Simulation summary

* ScInB₂O₆ (R3̄): r²SCAN vibrational contribution to the entropy at 50 K 5 J/(mol K), vibrational contribution to the entropy at 100 K 28 J/(mol K), vibrational contribution to the entropy at 200 K 88 J/(mol K), vibrational contribution to the entropy at 298 K 143 J/(mol K), vibrational contribution to the entropy at 600 K 273 J/(mol K), vibrational contribution to the entropy at 1000 K 387 J/(mol K)
* SO₃ (P2₁/c): r²SCAN+rVV10 vibrational contribution to the entropy at 50 K 8.8 J/(mol K), vibrational contribution to the entropy at 100 K 22.0 J/(mol K), vibrational contribution to the entropy at 200 K 46.8 J/(mol K), vibrational contribution to the entropy at 298 K 68.4 J/(mol K), vibrational contribution to the entropy at 600 K 119.6 J/(mol K), vibrational contribution to the entropy at 1000 K 164.4 J/(mol K) [experiment: standard entropy = 70.7 J/(mol K) (β, 298 K)]
* Zr₆O (P3̄1m): r²SCAN vibrational contribution to the entropy at 50 K 18.2 J/(mol K), vibrational contribution to the entropy at 100 K 71.4 J/(mol K), vibrational contribution to the entropy at 200 K 161.0 J/(mol K), vibrational contribution to the entropy at 298 K 223.3 J/(mol K), vibrational contribution to the entropy at 600 K 340.2 J/(mol K), vibrational contribution to the entropy at 1000 K 427.7 J/(mol K)
* GaBe₂CuTe₄ (I4̄2m): r²SCAN+rVV10 vibrational contribution to the entropy at 50 K 35.2 J/(mol K), vibrational contribution to the entropy at 100 K 97.6 J/(mol K), vibrational contribution to the entropy at 200 K 194.4 J/(mol K), vibrational contribution to the entropy at 298 K 263.2 J/(mol K), vibrational contribution to the entropy at 600 K 394.4 J/(mol K), vibrational contribution to the entropy at 1000 K 494.4 J/(mol K)
* Cu₂AgPSe₄ (I4̄2m): r²SCAN vibrational contribution to the entropy at 50 K 54.4 J/(mol K), vibrational contribution to the entropy at 100 K 128.0 J/(mol K), vibrational contribution to the entropy at 200 K 237.6 J/(mol K), vibrational contribution to the entropy at 298 K 310.4 J/(mol K), vibrational contribution to the entropy at 600 K 445.6 J/(mol K), vibrational contribution to the entropy at 1000 K 546.4 J/(mol K)
* TeOF2 (P21): r²SCAN+rVV10 vibrational contribution to the entropy at 50 K 12.4 J/(mol K), vibrational contribution to the entropy at 100 K 34.0 J/(mol K), vibrational contribution to the entropy at 200 K 72.8 J/(mol K), vibrational contribution to the entropy at 298 K 102.8 J/(mol K), vibrational contribution to the entropy at 600 K 164.8 J/(mol K), vibrational contribution to the entropy at 1000 K 214.0 J/(mol K)
* elpasolite CrKCs₂F₆: r²SCAN+U vibrational contribution to the entropy at 50 K 46 J/(mol K), vibrational contribution to the entropy at 100 K 120 J/(mol K), vibrational contribution to the entropy at 200 K 237 J/(mol K), vibrational contribution to the entropy at 298 K 321 J/(mol K), vibrational contribution to the entropy at 600 K 483 J/(mol K), vibrational contribution to the entropy at 1000 K 608 J/(mol K)
* NaBiCu2F8 (I422): r²SCAN vibrational contribution to the entropy at 50 K 31 J/(mol K), vibrational contribution to the entropy at 100 K 100 J/(mol K), vibrational contribution to the entropy at 200 K 228 J/(mol K), vibrational contribution to the entropy at 298 K 326 J/(mol K), vibrational contribution to the entropy at 600 K 521 J/(mol K), vibrational contribution to the entropy at 1000 K 671 J/(mol K)
* InNiCuF₆ (P3̄1c): r²SCAN+U vibrational contribution to the entropy at 50 K 27.0 J/(mol K), vibrational contribution to the entropy at 100 K 77.4 J/(mol K), vibrational contribution to the entropy at 200 K 173.7 J/(mol K), vibrational contribution to the entropy at 298 K 247.5 J/(mol K), vibrational contribution to the entropy at 600 K 393.3 J/(mol K), vibrational contribution to the entropy at 1000 K 504.9 J/(mol K)
* TaMg₂N₃ (Cmc2₁): r²SCAN vibrational contribution to the entropy at 50 K 5.4 J/(mol K), vibrational contribution to the entropy at 100 K 21.6 J/(mol K), vibrational contribution to the entropy at 200 K 61.8 J/(mol K), vibrational contribution to the entropy at 298 K 99.6 J/(mol K), vibrational contribution to the entropy at 600 K 186.0 J/(mol K), vibrational contribution to the entropy at 1000 K 257.4 J/(mol K)
* Cr₄AlNiS₈ (F4̄3m): r²SCAN vibrational contribution to the entropy at 50 K 14 J/(mol K), vibrational contribution to the entropy at 100 K 71 J/(mol K), vibrational contribution to the entropy at 200 K 210 J/(mol K), vibrational contribution to the entropy at 298 K 322 J/(mol K), vibrational contribution to the entropy at 600 K 549 J/(mol K), vibrational contribution to the entropy at 1000 K 722 J/(mol K)
* FeMnS₂ (P4̄m2): r²SCAN+rVV10 vibrational contribution to the entropy at 50 K 12.4 J/(mol K), vibrational contribution to the entropy at 100 K 36.4 J/(mol K), vibrational contribution to the entropy at 200 K 82.4 J/(mol K), vibrational contribution to the entropy at 298 K 116.8 J/(mol K), vibrational contribution to the entropy at 600 K 182.8 J/(mol K), vibrational contribution to the entropy at 1000 K 232.8 J/(mol K)
* AuCsC₂ (P4/mmm): r²SCAN vibrational contribution to the entropy at 50 K 42.4 J/(mol K), vibrational contribution to the entropy at 100 K 75.6 J/(mol K), vibrational contribution to the entropy at 200 K 119.2 J/(mol K), vibrational contribution to the entropy at 298 K 149.6 J/(mol K), vibrational contribution to the entropy at 600 K 209.2 J/(mol K), vibrational contribution to the entropy at 1000 K 256.4 J/(mol K)
* In₂TeS₂ (I4₁md): r²SCAN+rVV10 vibrational contribution to the entropy at 50 K 40.5 J/(mol K), vibrational contribution to the entropy at 100 K 83.5 J/(mol K), vibrational contribution to the entropy at 200 K 148.5 J/(mol K), vibrational contribution to the entropy at 298 K 193.5 J/(mol K), vibrational contribution to the entropy at 600 K 277.5 J/(mol K), vibrational contribution to the entropy at 1000 K 340.5 J/(mol K)
* MgSrGe (P4/nmm): r²SCAN vibrational contribution to the entropy at 50 K 11.7 J/(mol K), vibrational contribution to the entropy at 100 K 38.4 J/(mol K), vibrational contribution to the entropy at 200 K 80.1 J/(mol K), vibrational contribution to the entropy at 298 K 107.7 J/(mol K), vibrational contribution to the entropy at 600 K 158.4 J/(mol K), vibrational contribution to the entropy at 1000 K 196.5 J/(mol K)
* Pd₂BaAs₂ (P4/mmm): r²SCAN vibrational contribution to the entropy at 50 K 37.5 J/(mol K), vibrational contribution to the entropy at 100 K 93.0 J/(mol K), vibrational contribution to the entropy at 200 K 168.0 J/(mol K), vibrational contribution to the entropy at 298 K 215.5 J/(mol K), vibrational contribution to the entropy at 600 K 301.5 J/(mol K), vibrational contribution to the entropy at 1000 K 365.0 J/(mol K)
* Ru₃Nb₂Ge₂ (R3m): r²SCAN vibrational contribution to the entropy at 50 K 10.5 J/(mol K), vibrational contribution to the entropy at 100 K 54.6 J/(mol K), vibrational contribution to the entropy at 200 K 142.8 J/(mol K), vibrational contribution to the entropy at 298 K 205.1 J/(mol K), vibrational contribution to the entropy at 600 K 322.7 J/(mol K), vibrational contribution to the entropy at 1000 K 410.9 J/(mol K)
* ScLa₂SbO₇ (Imma): r²SCAN vibrational contribution to the entropy at 50 K 15 J/(mol K), vibrational contribution to the entropy at 100 K 56 J/(mol K), vibrational contribution to the entropy at 200 K 148 J/(mol K), vibrational contribution to the entropy at 298 K 227 J/(mol K), vibrational contribution to the entropy at 600 K 395 J/(mol K), vibrational contribution to the entropy at 1000 K 529 J/(mol K)
* PtCa₄O₆ (R3̄c): r²SCAN vibrational contribution to the entropy at 50 K 11 J/(mol K), vibrational contribution to the entropy at 100 K 51 J/(mol K), vibrational contribution to the entropy at 200 K 146 J/(mol K), vibrational contribution to the entropy at 298 K 228 J/(mol K), vibrational contribution to the entropy at 600 K 397 J/(mol K), vibrational contribution to the entropy at 1000 K 532 J/(mol K)
* Ba10TiRu4O20 (Fmm2): r²SCAN vibrational contribution to the entropy at 50 K 74 J/(mol K), vibrational contribution to the entropy at 100 K 259 J/(mol K), vibrational contribution to the entropy at 200 K 616 J/(mol K), vibrational contribution to the entropy at 298 K 896 J/(mol K), vibrational contribution to the entropy at 600 K 1456 J/(mol K), vibrational contribution to the entropy at 1000 K 1890 J/(mol K)
* GaZnRh₄Sc₂ (P4/mmm): r²SCAN vibrational contribution to the entropy at 50 K 17.6 J/(mol K), vibrational contribution to the entropy at 100 K 76.0 J/(mol K), vibrational contribution to the entropy at 200 K 181.6 J/(mol K), vibrational contribution to the entropy at 298 K 253.6 J/(mol K), vibrational contribution to the entropy at 600 K 388.8 J/(mol K), vibrational contribution to the entropy at 1000 K 489.6 J/(mol K)
* YBO₃ (P1̄): r²SCAN vibrational contribution to the entropy at 50 K 3.5 J/(mol K), vibrational contribution to the entropy at 100 K 18.0 J/(mol K), vibrational contribution to the entropy at 200 K 51.0 J/(mol K), vibrational contribution to the entropy at 298 K 80.0 J/(mol K), vibrational contribution to the entropy at 600 K 146.0 J/(mol K), vibrational contribution to the entropy at 1000 K 203.5 J/(mol K)
* DyWB4 (Pbam): r²SCAN vibrational contribution to the entropy at 50 K 4.2 J/(mol K), vibrational contribution to the entropy at 100 K 21.0 J/(mol K), vibrational contribution to the entropy at 200 K 56.4 J/(mol K), vibrational contribution to the entropy at 298 K 90.6 J/(mol K), vibrational contribution to the entropy at 600 K 172.2 J/(mol K), vibrational contribution to the entropy at 1000 K 243.0 J/(mol K)
* ErRbO₂ (R3̄m): r²SCAN vibrational contribution to the entropy at 50 K 11.6 J/(mol K), vibrational contribution to the entropy at 100 K 35.6 J/(mol K), vibrational contribution to the entropy at 200 K 78.8 J/(mol K), vibrational contribution to the entropy at 298 K 111.2 J/(mol K), vibrational contribution to the entropy at 600 K 175.6 J/(mol K), vibrational contribution to the entropy at 1000 K 225.6 J/(mol K)
* CuSrTeO₆ (P312): r²SCAN vibrational contribution to the entropy at 50 K 13.5 J/(mol K), vibrational contribution to the entropy at 100 K 46.8 J/(mol K), vibrational contribution to the entropy at 200 K 116.1 J/(mol K), vibrational contribution to the entropy at 298 K 176.4 J/(mol K), vibrational contribution to the entropy at 600 K 310.5 J/(mol K), vibrational contribution to the entropy at 1000 K 419.4 J/(mol K)
* SeO2 (P42/mbc): r²SCAN+rVV10 vibrational contribution to the entropy at 50 K 7.5 J/(mol K), vibrational contribution to the entropy at 100 K 21.0 J/(mol K), vibrational contribution to the entropy at 200 K 46.2 J/(mol K), vibrational contribution to the entropy at 298 K 66.9 J/(mol K), vibrational contribution to the entropy at 600 K 111.0 J/(mol K), vibrational contribution to the entropy at 1000 K 147.0 J/(mol K) [experiment: standard entropy = 67 J/(mol K) (tetragonal)]
* Ga₅Pd (I4/mcm): r²SCAN vibrational contribution to the entropy at 50 K 37.2 J/(mol K), vibrational contribution to the entropy at 100 K 99.6 J/(mol K), vibrational contribution to the entropy at 200 K 188.4 J/(mol K), vibrational contribution to the entropy at 298 K 245.4 J/(mol K), vibrational contribution to the entropy at 600 K 348.0 J/(mol K), vibrational contribution to the entropy at 1000 K 424.2 J/(mol K)
* YbCoGa5 (P4/mmm): r²SCAN vibrational contribution to the entropy at 50 K 24.5 J/(mol K), vibrational contribution to the entropy at 100 K 85.4 J/(mol K), vibrational contribution to the entropy at 200 K 183.4 J/(mol K), vibrational contribution to the entropy at 298 K 247.8 J/(mol K), vibrational contribution to the entropy at 600 K 366.8 J/(mol K), vibrational contribution to the entropy at 1000 K 455.0 J/(mol K)
* Nd2Cu2Cd (Cmmm): r²SCAN vibrational contribution to the entropy at 50 K 41.0 J/(mol K), vibrational contribution to the entropy at 100 K 101.5 J/(mol K), vibrational contribution to the entropy at 200 K 179.5 J/(mol K), vibrational contribution to the entropy at 298 K 228.0 J/(mol K), vibrational contribution to the entropy at 600 K 314.0 J/(mol K), vibrational contribution to the entropy at 1000 K 377.5 J/(mol K)
* MoIn₂Ba₃O₉ (Immm): r²SCAN vibrational contribution to the entropy at 50 K 36 J/(mol K), vibrational contribution to the entropy at 100 K 122 J/(mol K), vibrational contribution to the entropy at 200 K 273 J/(mol K), vibrational contribution to the entropy at 298 K 388 J/(mol K), vibrational contribution to the entropy at 600 K 622 J/(mol K), vibrational contribution to the entropy at 1000 K 808 J/(mol K)
* HgCu₂SiSe₂S₂ (C2): r²SCAN vibrational contribution to the entropy at 50 K 46.4 J/(mol K), vibrational contribution to the entropy at 100 K 111.2 J/(mol K), vibrational contribution to the entropy at 200 K 212.0 J/(mol K), vibrational contribution to the entropy at 298 K 281.6 J/(mol K), vibrational contribution to the entropy at 600 K 414.4 J/(mol K), vibrational contribution to the entropy at 1000 K 514.4 J/(mol K)
* chalcopyrite InLiTe₂ (I4̄2d): r²SCAN+rVV10 vibrational contribution to the entropy at 50 K 33.6 J/(mol K), vibrational contribution to the entropy at 100 K 71.2 J/(mol K), vibrational contribution to the entropy at 200 K 125.2 J/(mol K), vibrational contribution to the entropy at 298 K 161.6 J/(mol K), vibrational contribution to the entropy at 600 K 228.8 J/(mol K), vibrational contribution to the entropy at 1000 K 279.2 J/(mol K)